Calculated properties

crystal  symmetry  functional  result  observed
LaCu3Ru4O12  Im-3  r2SCAN meta-GGA  mass density 7.37 g/cm³; energy relative to competing phases 6 meV/atom; cohesive energy E_c 5.12 eV atom⁻¹; DOS at E_F 0.36 per eV per atom  -
orthorhombic Pb3O2(CO3)  Pnma  r2SCAN meta-GGA  mass density 8.07 g/cm³; energy relative to competing phases 13 meV/atom; cohesive energy E_c 4.75 eV atom⁻¹  -
Sm3Lu3MoTe2  Pnma  r2SCAN meta-GGA  mass density 8.87 g/cm³; energy relative to competing phases 157 meV/atom; DOS at E_F 0.71 per eV per atom  -
Sc2O2S  P63/mmc  r2SCAN meta-GGA  mass density 3.78 g/cm³; energy relative to competing phases -34 meV/atom; cohesive energy E_c 6.68 eV atom⁻¹  -
rhombohedral GaTeI  R3m  r2SCAN meta-GGA  mass density 4.93 g/cm³; energy relative to competing phases 21 meV/atom; cohesive energy E_c 2.62 eV atom⁻¹  GaTeI (phase not stated): density 4.75 g/cm³
orthorhombic vanadium carbide (V3C2)  Fddd  r2SCAN meta-GGA  mass density 5.72 g/cm³; energy relative to competing phases 26 meV/atom; cohesive energy E_c 6.44 eV atom⁻¹; DOS at E_F 0.68 per eV per atom  -
MnCN2  I-42d  r2SCAN meta-GGA  mass density 2.86 g/cm³; energy relative to competing phases 48 meV/atom; cohesive energy E_c 5.37 eV atom⁻¹  -
Mn7PoO12  Pmm2  r2SCAN meta-GGA  mass density 6.15 g/cm³; energy relative to competing phases 78 meV/atom; cohesive energy E_c 4.81 eV atom⁻¹; DOS at E_F 0.13 per eV per atom  -
monoclinic copper magnesium nickel oxide (CuMgNi3O5)  C2/m  r2SCAN meta-GGA  mass density 6.21 g/cm³; cohesive energy E_c 4.79 eV atom⁻¹  -
Ba4ScWReO12  R3m  r2SCAN meta-GGA  mass density 7.17 g/cm³; cohesive energy E_c 6.20 eV atom⁻¹  -
cubic Tb-Rh-Bi compound TbRhBi  F-43m  r2SCAN meta-GGA  mass density 10.71 g/cm³; energy relative to competing phases -31 meV/atom; DOS at E_F 0.99 per eV per atom  -
tetragonal Fe-Zn compound Fe3Zn  P4/mmm  r2SCAN meta-GGA  mass density 8.00 g/cm³; cohesive energy E_c 3.85 eV atom⁻¹; DOS at E_F 0.511 per eV per atom  -
LiLa2RuO6  P21/c  DFT (PBEsol)  mass density 6.64 g/cm³  -
TiNbV  P4/nmm  r2SCAN meta-GGA  mass density 6.39 g/cm³; energy relative to competing phases 68 meV/atom; cohesive energy E_c 5.23 eV atom⁻¹; DOS at E_F 1.01 per eV per atom  -
AgAlO2  P63/mmc  DFT (PBEsol)  mass density 6.303 g/cm³; mean NN distance 1.964 angstrom; unit cell dimension a 2.883 angstrom; cell parameter along the c axis 12.21 angstrom; mean bond length between the Al site and its 6 nearest neighbours 1.921 angstrom  a = 2.896, c = 12.219 Å (2H, single crystal, X-ray diffraction)
YPtSb  P63mc  r2SCAN meta-GGA  mass density 10.00 g/cm³; energy relative to competing phases 113 meV/atom; cohesive energy E_c 5.36 eV atom⁻¹; DOS at E_F 0.09 per eV per atom  -